r²SCAN + spin-orbit coupling predicts that free holes in monoclinic RhAsP (P2_1/c, #14) (remark: The undoped crystal's own electrons and holes change the coefficient by 10 μV/K or more up to 10¹⁸ per cm³ at 600 K and up to 10¹⁹ at 900 K, and the second set's often at heavier doping and lower temperature too. Those values hang on the gap, and on giving electrons and holes the same relaxation time. r2SCAN usually makes a gap too narrow. HSE06 gives these bands a gap of 0.87 eV) has a (PF/τ)_max (300 K) of 14 ×10¹⁰ W/(m K² s), a (PF/τ)_max (600 K) of 44 ×10¹⁰ W/(m K² s) and a (PF/τ)_max (900 K) of 75 ×10¹⁰ W/(m K² s). r²SCAN + spin-orbit coupling predicts that conduction electrons in tetragonal PtRuZr2Sb2 (I-42d, #122) (remark: The undoped crystal's own electrons and holes change the coefficient by 10 μV/K or more up to 10¹⁸ per cm³ at 900 K, and the second set's often at heavier doping and lower temperature too. Those values hang on the gap, and on giving electrons and holes the same relaxation time. HSE06 gives these bands a gap of 1.59 eV) has a Seebeck coefficient at 600 K and a carrier concentration of 1e+18 cm⁻³ of -683 μV K⁻¹, a Seebeck coefficient at 600 K and a carrier concentration of 1e+19 cm⁻³ of -486 μV K⁻¹, a Seebeck coefficient at 600 K and a carrier concentration of 1e+20 cm⁻³ of -293 μV K⁻¹ and a Seebeck coefficient at 600 K and a carrier concentration of 1e+21 cm⁻³ of -133 μV K⁻¹. DFT (r2SCAN) gives tetragonal Au2YLa2 (P4/mbm, #127) (remark: metallic, and in good metals electrons carry most of the heat) a bulk-to-shear modulus ratio of 3.97, a longitudinal sound velocity of 3.11 km s⁻¹, a speed of sound (transverse waves) of 1.35 km s⁻¹, an average sound velocity of 1.53 km s⁻¹, a θD of 149 K and a lower limit of lattice thermal conductivity of 0.35 W/mK. DFT (r2SCAN) gives BaSrPt2 (Amm2) a small-sphere absorption in water over the 400–700 nm range of 14 μm²/μm³ and a small-sphere absorption in water over the 700–1350 nm range of 4.9 μm²/μm³. DFT (r2SCAN) predicts that tetragonal Sn2Pd2Co2ScLi (P4mm, #99) (remark: the magnetic order is undecided) has a largest atomic magnetic moment of 1.34 μB, a net magnetization of 0.20 T, an unsigned degree of spin polarisation at EF of 11 % and an energy gain of the FM state over the most stable alternative spin configuration of 2 meV per magnetic atom. DFT (r2SCAN) gives cubic WTi3N6 (Ia-3, #206) a ρ of 6.43 g/cm3 and an atomisation energy per atom of 6.31 eV/atom. hybrid DFT (HSE06) predicts that rhombohedral CrLiNa2Cl6 (R3, #146) has a calculated energy band gap of 4.0 eV. r²SCAN+rVV10 shifted to the HSE06 gap predicts that triclinic C24H30F8N2O6 (P-1, #2) has a refractive index n (λ → ∞) of 1.61, an ε∞ of 2.61, a n(589 nm) of 1.64, an optical birefringence (λ → ∞) of 0.207, a Δn(589 nm) of 0.237 and an Abbe no. of 31. r²SCAN and r²SCAN+rVV10 predicts that tetragonal In2TeS2 (I4_1md, #109) (remark: signs depend on the cell's orientation) has a bare electronic contribution to r33 of -1.65 pm/V, a bare electronic contribution to r51 of 0.61 pm/V and a bare electronic contribution to r13 of 0.58 pm/V. optPBE-vdW gives monoclinic SeTe (C2/m, #12) (+1% equibiaxial strain in (001)) a mean atomic volume of 32 Å^3/atom. r²SCAN+rVV10 gives ZnZrN2 (Pna21) a shear modulus G of 41 GPa and an elastic modulus of 112 GPa. HSE06 + spin-orbit coupling gives electrons in Ba3WO6 (R-3) a Seebeck coefficient at 900 K and a carrier concentration of 1e+18 cm⁻³ of -725 μV K⁻¹, a Seebeck coefficient at 900 K and a carrier concentration of 1e+19 cm⁻³ of -527 μV K⁻¹, a Seebeck coefficient at 900 K and a carrier concentration of 1e+20 cm⁻³ of -329 μV K⁻¹ and a Seebeck coefficient at 900 K and a carrier concentration of 1e+21 cm⁻³ of -137 μV K⁻¹. r²SCAN+U predicts that monoclinic Fe3CaTl2F12 (C2/m, #12) has an occupation n_6s per Tl atom of 1.9, a DOS-weighted average of E − E_VBM over occupied Tl 6s states of -4.60 eV, an occupation n_6p per Tl atom of 0.3, a DOS-weighted average of E − E_VBM over occupied Tl 6p states of -5.13 eV, an occupation n_3d per Fe atom of 5.7 and a DOS-weighted average of E − E_VBM over occupied Fe 3d states of -6.41 eV. DFT (r2SCAN) gives tetragonal Y4PS3 (I4/mmm, #139) a λ at the reflectance dip of 490 nm and a reflectivity at the dip of 5 %. DFT (r2SCAN) gives orthorhombic Mn8Si (Fmm2, #42) a mean atoms-in-molecules (AIM) charge on Mn of 0.10 e and a mean atoms-in-molecules (AIM) charge on Si of -0.82 e. r²SCAN+U predicts that triclinic VEuSiO5 (P-1, #2) has a calculated energy band gap of 0.0 eV. DFT (r2SCAN) gives In6WO12 (R-3) an energy above the ground-state hull of 7 meV atom⁻¹, an atomisation energy per atom of 4.91 eV/atom, a ρ of 7.55 g/cm3 and a ΔEf with SOC of -1.936 eV/atom. hybrid DFT (HSE06) predicts that trigonal ZnBe2CdS4 (P3m1, #156) has a calculated energy band gap of 3.0 eV. DFT (r2SCAN) gives Sr2RhF7 (P21/c) a bulk elastic modulus of 67 GPa. hybrid DFT (HSE06) predicts that C on Si's site next to Sn on Si's site in α-quartz SiO2 (P3221) (remark: the host may rearrange around C_Si–Sn_Si(-2)) has a pair binding energy (C_Si⁰ + Sn_Si⁻¹ + e⁻ -> (C_Si-Sn_Si)⁻², > 0 is attractive) of 2.84 eV. DFT (PBEsol) predicts that Zn2Hg2SeS2Te (Pm) has a formation energy of -0.4 eV/atom. r²SCAN+rVV10 predicts that monoclinic SiSeS (P2_1/c, #14) (calculated at 600 K) has a κ_lat (a axis) of 0.62 W/mK, a b-axis lattice thermal conductivity of 1.4 W/mK and a lattice thermal conductivity along [001] of 2.8 W/mK. DFT (r2SCAN) gives monoclinic BaCrP2O8 (C2/m, #12) an energy above the ground-state hull of 0.0 meV atom⁻¹, an atomisation energy per atom of 5.55 eV/atom and a ρ of 3.97 g/cm3. r²SCAN+U gives InMoO4 (C2/c) a Neel temperature of 38 K, a magnetic ordering temperature in the mean-field approximation of 81 K, a paramagnetic Curie–Weiss temperature of -89 K, an energy span of the magnon dispersion of 42 meV, a fastest spin-wave speed of 16 km s⁻¹ and a slowest spin-wave velocity vsw of 7.3 km s⁻¹.